Calculated properties

## H₃PtRa in #15
r2SCAN+rVV10 results
calculated smallest direct gap: 1.83 eV

## Cl₆CsNaU in #163
HSE06 results
calculated smallest direct gap: 3.33 eV

## AgCd2TeO6 in P1
HSE06 results
calculated smallest direct gap: 1.97 eV
calculated E_g (with SOC): 1.89 eV

## Cs2As2Te5 in P-1
r2SCAN+rVV10 results
calculated smallest direct gap: 0.55 eV
calculated E_g (with SOC): 0.36 eV

## Ag₂Cl₆HgMg in #146
HSE06 results
calculated smallest direct gap: 2.69 eV
calculated E_g (with SOC): 2.63 eV
calculated direct gap E_g,dir with spin-orbit coupling included: 2.63 eV

## BaLa₂Te₄ in #63
HSE06 results
calculated smallest direct gap: 1.57 eV
calculated E_g (with SOC): 1.08 eV
calculated direct gap E_g,dir with spin-orbit coupling included: 1.46 eV

## CuNbRaS₄ in #82
r2SCAN results
calculated smallest direct gap: 2.36 eV

## La₃O₆Sc in #206
HSE06 results
calculated smallest direct gap: 4.17 eV